NaLiGe2F6 (C2/c, #15) / r2SCAN / effective mass of electrons at an angle of 14° to the crystallographic a axis 0.64 m_0 / conduction-band effective mass along b 2.5 m_0 / conduction-band effective mass at 14° from the normal to the (001) plane 6.0 m_0
K2BiPuS4 (P2/m) / r²SCAN+rVV10 / average Bader volume of K 20.9 Å³ / average Bader volume of Bi 22.3 Å³ / average Bader volume of Pu 20.8 Å³ / average Bader volume of S 32.4 Å³
Ni2CuSi2 (Cmcm, #63) / r2SCAN / atomic volume 12 Å3/atom
Mg2RhGa8 (P4/mmm, #123) / r2SCAN / ε″ (interband, 3 eV) 13 / ε″ (interband, 5 eV) 4.0
Zr3IrRhAuZn3 (P3, #143), Li substitutional on Zn (LiZn), site fraction 1/9 / r²SCAN+SOC / density of states within about 0.4 eV of the Fermi energy 0.581 states/eV per atom
C18H17NO (P-1, #2) / r²SCAN+rVV10 shifted to the HSE06 gap / E_onset (direct absorption, α = 1/μm) 4.38 eV / calculated excess of the optical onset over the energy gap 0.06 eV / E_onset (direct absorption, α = 10/μm) 4.40 eV / α_direct at λ = 589 nm 0.00 per μm / limiting efficiency of a 0.5-micrometre-thick solar cell based on the direct absorption spectrum 0.0 %
Pd2AgSn2 (P3m1, #156) / PBEsol / atomic volume 19 Å3/atom
CaAs2 (P21/m, #11) / SevenNet-0 (machine-learned potential) (remark: doubtful: it relaxed to a cell whose proportions differ from the given one's by over 8%) / atomic volume 24 Å3/atom
Co3N (P6322, #182) / r²SCAN+DMFT at 600 K with a fixed double counting / minimum of the magnetic-ion character at the VBM and at the CBM (DMFT, 0 if gapless or if the gap is set by a wide band) 0.00 %
RbLaPtO3 (C2/m, #12) / r2SCAN / conduction-band effective mass along b 0.14 m_0 / effective mass of electrons along the crystallographic a axis 3.5 m_0
B8O (Pm, #6), for T = 300 K / r2SCAN / 50% thermal conductivity accumulation frequency at 100 nm grain size 232 1/cm / 90% thermal conductivity accumulation frequency at 100 nm grain size 435 1/cm
Pd3P2S8 (P-3m1, #164), holes / r²SCAN with spin–orbit coupling / maximum power factor divided by relaxation time at 300 K 5.7 ×10¹⁰ W/(m K² s) / maximum power factor divided by relaxation time at 600 K 13 ×10¹⁰ W/(m K² s) / maximum power factor divided by relaxation time at 900 K 18 ×10¹⁰ W/(m K² s)
cubic BAs (F-43m), Si on As's site next to a vacancy of As / HSE06 (remark: Si_As–v_As(-2) can rearrange into a lower defect; v_As(-1) can rearrange into a lower defect) / E_b (energy released on pairing) for (Si_As–V_As)^2- from Si_As^1- + V_As^1- -0.41 eV
W3Au (Pm-3n, #223) / SevenNet-l3i5 (machine-learned potential) / atomic volume 17 Å3/atom
Si, Al_i migration, +1 charge state / HSE06 / migration energy along at least the [1 0 -1] direction 1.32 eV
Mn2Sb2O7 (P31), (11-20) surface / r²SCAN+U / surface energy γ 1.2 J m⁻²
Sr3PuRe2N8 (P-3m1, #164) / r2SCAN / N 2p orbital occupancy per atom 4.1 / mean energy of the filled nitrogen 2p states measured from the valence band edge -3.00 eV
RbMo3Se3 (P63/m, #176) / r2SCAN / real part ε_1 of the complex permittivity for 633 nm light 14 / Im(ε) at 633 nm 2.5
RbMgCrCl6 (P312) / r²SCAN+U+rVV10 / μ_0M 0.14 T
Ir2Ga9 (Pc) / r2SCAN / elastic tensor component C44 65.0 GPa / elastic tensor component C55 45.3 GPa / elastic tensor component C66 64.7 GPa / elastic tensor component C15 -12.9 GPa / elastic tensor component C25 0.7 GPa / elastic tensor component C35 -16.0 GPa
C14H13BrO3 (P-1, #2) / r²SCAN+rVV10 / NN C–H separation 1.08 Å / NN C–O separation 1.21 Å / NN C–C separation 1.33 Å / NN C–Br separation 1.86 Å
ZrCoSn (Pnma) / r2SCAN / V_zz(Zr) -2.87 ×10²¹ V/m² / asymmetry parameter η of the Zr EFG tensor 0.95 / magnitude of e²qQ/h at the Zr site 12.2 MHz / highest Zr NQR frequency 3.25 MHz / V_zz(Co) 2.66 ×10²¹ V/m² / asymmetry parameter η of the Co EFG tensor 0.72
RbDyO2 (R-3m, #166), Mn substitutional on Dy (MnDy), in the growth environment that most promotes this defect / r²SCAN with HSE06 band edges / formation energy in the -1 charge state with the Fermi level at the valence band maximum 4.21 eV
ScNb2Mo (Immm, #71) / PET-MAD-S 1.6 (machine-learned potential) / ΔE_f 0.0 eV per atom
LaSiF (Cmcm, #63) / r2SCAN / La 5d orbital occupancy per atom 1.7 / occupied La 5d band center relative to the Fermi level -3.70 eV / La 4f orbital occupancy per atom 0.2 / occupied La 4f band center relative to the Fermi level -2.95 eV / Si 3p orbital occupancy per atom 2.9 / occupied Si 3p band center relative to the Fermi level -2.87 eV
(-321) In4Sn3O12 surface (P1, #1), top layer In2Sn2O6, then In2SnO5 and, on the other side, top layer O, then In2SnO5 / r2SCAN / averaged surface energy E_surf 1.45 J m⁻² / average tensile surface stress (τ_11 + τ_22)/2 1.8 N/m
Sc3OS (Cmcm, #63) / r2SCAN / plasma frequency 2.90 eV / root mean square (RMS) electron velocity on the Fermi surface 3.58 ×10⁵ m/s / λ × ρ_0 22.1 ×10⁻¹⁶ Ω m² / lowest free-carrier plasma energy 2.45 eV / maximum plasma frequency 3.42 eV / ρλ product along the best axis 15.9 ×10⁻¹⁶ Ω m²
BaMg3Au (Pm-3m, #221) / r2SCAN / N(E_F) including spin-orbit coupling 0.26 per eV per atom
LaRh6Ge3Sb (P-6m2, #187) / r2SCAN / atomic volume 16 Å3/atom
TiMoSe2Te2 (C2/m, #12) / r²SCAN+D3(BJ) / calculated energy band gap 0.0 eV
MgFeP2O7 (P-1, #2) / r²SCAN+U / max. atomic-sphere spin moment m_s 3.37 μ_B
Ba2ZnSb2 (Cmc21) / PBEsol / ΔE_f -0.8 eV per atom